With r2SCAN+rVV10, we obtain for CaSnSe2 (R-3m) a heat of formation of -1.33 eV atom⁻¹.